Task: estimate the r2SCAN meta-GGA result for LaSc2Co (C2/m).
Answer: unit cell volume (Z = 4) 385.1 Å³ and volume per atom 24.07 Å³

Task: estimate the r2SCAN meta-GGA result for MnBaON (No. 129).
Answer: volume of the unit cell (8 atoms) 119.7 Å³

Q: What does SevenNet-0 (machine-learned potential) give for Bi2Y2GdLa (No. 12)?
A: The cell volume V (Z = 2) is 370.2 Å³.

Q: What does r2SCAN meta-GGA give for YbP5 (No. 11)?
A: The volume of the unit cell (Z = 2) is 241.6 Å³ and the volume per atom is 20.13 Å³.

Task: estimate the PET-OMat-S (machine-learned potential) result for Mg3CaSe4 (No. 8).
Answer: unit cell volume (Z = 2) 464.5 Å³

Q: What does r2SCAN+D3(BJ) give for Ca2PbCl6 (P-31m)?
A: The cell volume is 258.7 Å³, the number of atoms in the cell is 9 and the volume per atom is 28.75 Å³.

Task: estimate the PBE0 result for TaO(PO4) (P4/nmm).
Answer: cell volume V 167.0 Å³ and number of formula units Z 2

Task: estimate the PET-MAD-S 1.6 (machine-learned potential) result for KLi2AcAs2 (C2/m).
Answer: cell volume V 308.6 Å³ and number of formula units Z 2

Task: estimate the DFT (PBEsol) result for Mn2BaSrO5 (No. 47).
Answer: unit cell volume 115.1 Å³, number of atoms in the cell 9 and volume per atom 12.79 Å³

Task: estimate the DFT-LDA result for SnPb2S2Se (No. 156).
Answer: unit cell volume (6 atoms) 150.1 Å³

Q: What does DFT (PBE) give for SnGe (No. 119)?
A: The unit cell volume is 94.67 Å³ and the number of formula units Z is 2.

Q: What does r2SCAN meta-GGA give for GeZr2O6 (No. 8)?
A: The cell volume V is 224.9 Å³ and the number of atoms in the cell is 18.

Task: estimate the MACE-MPA-0 (machine-learned potential) result for Ga4NAs2Sb (No. 160).
Answer: unit-cell volume (hexagonal axes) 528.2 Å³, number of formula units Z 3 and volume per atom 22.01 Å³

Task: estimate the r2SCAN meta-GGA result for Rb3YTeO6 (R-3c).
Answer: volume of the conventional unit cell (hexagonal axes) 1216 Å³ and number of atoms in the cell 66

Task: estimate the r2SCAN meta-GGA result for Li2Hg3O3 (Cm).
Answer: conventional cell volume (Z = 2) 264.6 Å³ and volume per atom 16.54 Å³

Task: estimate the r2SCAN meta-GGA result for Al2CoGe2 (No. 12).
Answer: unit cell volume (Z = 4) 308.9 Å³ and volume per atom 15.44 Å³

Task: estimate the r2SCAN+rVV10 result for HgGeTe (No. 156).
Answer: unit cell volume 81.27 Å³, number of formula units Z 1 and volume per atom 27.09 Å³

Task: estimate the HSE06+D3 result for VNBr2 (C2/m).
Answer: cell volume V (16 atoms) 357.4 Å³

Q: What does PET-MAD-S 1.6 (machine-learned potential) give for CdAuRbS2 (No. 54)?
A: The conventional cell volume (Z = 4) is 552.6 Å³.

Q: What does r2SCAN meta-GGA give for Ru8Al3Ge4Si3 (R-3m)?
A: The unit cell volume (hexagonal axes) is 763.0 Å³ and the number of formula units Z is 3.

Task: estimate the MACE-MPA-0 (machine-learned potential) result for cubic perovskite BaGeO3 (No. 221).
Answer: cell volume (5 atoms) 62.95 Å³ and volume per atom 12.59 Å³

Task: estimate the r2SCAN meta-GGA result for SnCdNa2S4 (No. 82).
Answer: unit-cell volume 427.5 Å³ and number of formula units Z 2

Q: What does DFT (PBEsol) give for InN (No. 194)?
A: The cell volume (4 atoms) is 51.75 Å³.

Q: What does r2SCAN meta-GGA give for CdSrK2Sb2 (No. 26)?
A: The unit cell volume is 406.6 Å³ and the number of formula units Z is 2.